DFT (r2SCAN) run on columbite CaNb2O6, Nb(3d) photoemission peak, reference: niobium, in space group 229 finished: binding energy EB (E_VBM = 0) = 204.33 eV, XPS chemical shift = 2.03 eV, initial-state term of the binding energy shift ΔEB = 0.10 eV, core-hole screening contribution to the binding energy shift = 1.93 eV
DFT (r2SCAN) run on ZnIn2SnP4 in I-42m finished: powder SHG coefficient = 68.7 pm/V, max. d_SHG (all polarizations parallel) = 93.8 pm/V, Miller coefficient = 0.090 pm/V
DFT (r2SCAN) run on orthorhombic PbAl2O4 in Ama2, no. 40, at T = 600 K finished: lattice thermal conductivity along the a axis = 1.4 W/(m·K), b-axis lattice thermal conductivity = 1.8 W/(m·K), phonon thermal conductivity parallel to c = 1.2 W/(m·K)
r²SCAN with HSE06 band edges run on YCuSe2 in P2/m, interstitial Y, in the growth that favours it most finished: formation energy at the VBM for charge state +3 = 0.69 eV, formation energy at the VBM for charge state +1 = 3.16 eV, formation energy at the VBM for charge state 0 = 4.74 eV
RPA@r²SCAN run on monoclinic BiSb3Se6 in Pm, no. 6 finished: ΔEf = -0.3 eV atom⁻¹
DFT (r2SCAN) run on tetragonal CoPt9Al2 in P4/mmm, no. 123 finished: Co-site Vzz = -3.36 ×10²¹ V/m², (Vxx − Vyy)/Vzz at the Co site = 0.00, Co quadrupolar coupling magnitude = 34.2 MHz, position of the highest-frequency peak in the cobalt NQR spectrum = 7.32 MHz, Al-site Vzz = -0.04 ×10²¹ V/m²
DFT (r2SCAN) run on Ag2S3Mo3O16 in C2 finished: density = 4.189 g cm⁻³, average nearest-neighbor distance = 1.699 Å, unit-cell edge length a = 10.10 Å, lattice parameter b = 11.71 Å, unit cell dimension c = 7.295 Å, lattice parameter β (conventional cell) = 128.2 deg
DFT-PBEsol run on tetragonal Li7O2I3 in I4/mmm, no. 139 finished: effective mass of electrons = 0.86 m_0
r²SCAN+rVV10 run on monoclinic FrTiTe2 in C2/c, no. 15 finished: hole band mass in a direction inclined at 2° to [001] = 3.4 m_0, hole mass 2° off the bc-plane normal = 10 m_0
DFT (r2SCAN) run on trigonal Ba3MgGe2O8 in P-3, no. 147 finished: mh* (ab plane) = 15 m_0, hole effective mass along the c axis = 2.8 m_0
DFT-PBEsol run on rhombohedral Nb3Ru4In in R-3m, no. 166, (0001) biaxial strain, ε = +1.5% finished: DOS within ~0.2 eV of EF = 1.075 states/eV per atom, strain energy = 8.033 meV atom⁻¹, mean in-plane normal stress in the tension-positive convention = 5.233 GPa
DFT (r2SCAN) run on monoclinic Li5BiO in P21/c, no. 14 finished: theoretical bandgap = 1.7 eV
derived from AMSET without the carriers' screening of phonons (r²SCAN's bands fitted to HSE06's, with spin-orbit coupling), and from the phonons' Boltzmann equation (r²SCAN+rVV10) run on tetragonal Al2GeTe in I-42d, no. 122 finished: ZT_max (p-type, T = 600 K, κph scaled from 300 K) = 0.138
r²SCAN+rVV10 run on Fr2CrSe2 in Ibam finished: ΔEf = -1.1 eV atom⁻¹
DFT (r2SCAN) run on orthorhombic ZnAlON in Pca21, no. 29, at T = 300 K finished: median phonon mean free path for heat conduction = 310 nm, κ-weighted median phonon speed = 3.9 km s⁻¹, median phonon scattering time for heat-carrying modes = 62 ps
r²SCAN+rVV10 run on cubic Cu2O(110) covered by tetragonal Cu2CdSiTe4(110) finished: shortest nearest-neighbor distance across the interface = 1.93 Å
HISS run on hexagonal LaCu2Al3 in P6/mmm, no. 191 finished: DOS within ~0.2 eV of EF = 0.242 states/eV per atom
hybrid DFT (HSE06) run on cubic Ba3Sc2W2O12 in Pn-3m, no. 224 finished: theoretical smallest valence-to-conduction band separation at the same k-point = 3.66 eV
SCAN+rVV10 run on trigonal ordered GeS0.5SeTe0.5 in P3m1, no. 156 finished: average volume per atom = 23 Å³/atom
SevenNet-0 (machine-learned potential) run on monoclinic MgTiSi2O7 in C2, no. 5 finished: average volume per atom = 11 Å³/atom
DFT (r2SCAN) run on MnB4 in Pnnm, at 300 K finished: cubic-to-harmonic force ratio in percent at classical thermal displacements = 13, four-phonon percentage of the total scattering rate of heat-carrying phonons = 4, off-diagonal contribution to lattice thermal conductivity in percent = 0.00
DFT (r2SCAN) run on tetragonal Pd6CuSn in P4/mmm, no. 123 finished: distance between the nearest palladium and copper atoms = 2.71 Å, shortest Pd–Pd distance = 2.71 Å, distance between the nearest palladium and tin atoms = 2.79 Å
r²SCAN+rVV10 run on orthorhombic Cs2Se5 in P212121, no. 19 finished: ΔEf = -0.8 eV atom⁻¹
r²SCAN+rVV10 shifted to the HSE06 gap run on YAuSe2 in Pmn21 finished: theoretical onset energy in excess of the band gap Eg = 0.34 eV, direct absorption edge (α = 10 μm⁻¹) = 2.63 eV, α_direct at λ = 589 nm = 0.00 per μm, ideal solar conversion efficiency of a 0.5 micron thick PV cell without phonon-assisted absorption = 15.5 %